DFT results

[DFT (r2SCAN)] orthorhombic LaB₂O₄F in No. 61: percentage change in lattice constant a for a volume change of 1% = 0.52, percent change in lattice parameter b per 1% change in volume = 0.22, percentage change in lattice constant c for a volume change of 1% = 0.25
[DFT (r2SCAN)] rhombohedral Fe₃SnGe in No. 166: percentage change in lattice constant a for a volume change of 1% = 0.29, percentage change in lattice constant c for a volume change of 1% = 0.42
[DFT (r2SCAN)] KGd(CO3)2 in C2/c: percentage change in lattice constant a for a volume change of 1% = 0.17, percent change in lattice parameter b per 1% change in volume = 0.24, percentage change in lattice constant c for a volume change of 1% = 0.56
[r²SCAN+rVV10] tetragonal BiOS in No. 139: percentage change in lattice constant a for a volume change of 1% = 0.25, percentage change in lattice constant c for a volume change of 1% = 0.49
[DFT (r2SCAN)] trigonal Cr₂Se₃ in No. 163: percentage change in lattice constant a for a volume change of 1% = 0.28, percentage change in lattice constant c for a volume change of 1% = 0.43
[DFT (r2SCAN)] La4Sn2O in I4/mmm: percentage change in lattice constant a for a volume change of 1% = 0.26, percentage change in lattice constant c for a volume change of 1% = 0.48
[DFT (r2SCAN)] CsPb(CO3)F in P-6m2: percentage change in lattice constant a for a volume change of 1% = 0.33, percentage change in lattice constant c for a volume change of 1% = 0.34
[DFT (r2SCAN)] tetragonal Ag₂InBSe₄ in No. 82: percentage change in lattice constant a for a volume change of 1% = 0.30, percentage change in lattice constant c for a volume change of 1% = 0.40
[DFT (r2SCAN)] hexagonal LaCuIn in No. 189: percentage change in lattice constant a for a volume change of 1% = 0.42, percentage change in lattice constant c for a volume change of 1% = 0.15